First-principles data

Crystal & Space group & System & Theory & Remark & Result \\
\hline
Ti2FePtSb2 & I-42d & V_{Sb} & r²SCAN with HSE06 band edges & - & no. of unpaired electrons for defect charge +2 1; no. of unpaired electrons for defect charge +1 0.00; no. of unpaired electrons for defect charge 0 1; no. of unpaired electrons for defect charge -1 2; no. of unpaired electrons for defect charge -2 3; no. of unpaired electrons for defect charge -3 2 \\
Sn6NbOF15 & Cc & - & DFT-r2SCAN & - & number of electrons in occupied 2p states per O atom 4.7; mean energy of the filled oxygen 2p states measured from the valence band edge -3.01 eV; number of electrons in occupied 2p states per F atom 5.6; mean energy of the filled fluorine 2p states measured from the valence band edge -4.13 eV \\
K3Ta3O6(BO3)2 & P-62m & - & DFT-r2SCAN & signs depend on the cell's orientation & electronic contribution to the electro-optic coefficient r11 -0.24 pm/V \\
ZrTa3N6 & P21/m & double counting: following, bands: r2scan, kelvin: 600 & r²SCAN+DMFT at 600 K & - & DMFT magnetic-ion character of the band-edge states (lesser of the two edge values, 0 if there is no gap or a broad band defines it) 0.00 % \\